DFT-r2SCAN gives a neutral indium vacancy defect in InNbTeO5(TeO3) [Pca2_1] (In-rich) a formation energy of 7.75 eV.

DFT-r2SCAN predicts that Sr2AmRuO6 [P2_1/c] has a dNN(Ru–O) of 1.96 Å, a dNN(Am–O) of 2.20 Å and a dNN(Sr–O) of 2.52 Å.

PET-OMat-S+D3(BJ) (machine-learned potential) gives BaCuAs [I4_1md] (remark: without LO-TO splitting) a highest optical phonon frequency at Γ of 189 1/cm.

DFT-r2SCAN predicts that CuGaTe2 [Cm] has a calculated energy band gap of 0.00 eV. In the lab, CuGaTe2 (chalcopyrite, I-42d) shows a band gap of 1.18 eV.

r2SCAN+U predicts that beta-CsCoO2 has an electron m* (∥ a) of 14 m_0.

HSE06+BSE gives AlHCl [I4/mmm] a binding energy Eb of the lowest-energy direct exciton of 0.734 eV and a lowest bright exciton energy of 2.656 eV.

r2SCAN+rVV10 with HSE06 band edges predicts that Fm-3m YN(100) on Cmce P(010) has a VBO (YN − P) of 0.13 eV and a CBO (YN − P) of 0.80 eV.

DFT-r2SCAN predicts that LaPt2SnSb [P4/nmm] has a worst-axis resistivity scaling figure of merit ρ0 × λ of 22.7 ×10⁻¹⁶ Ω m².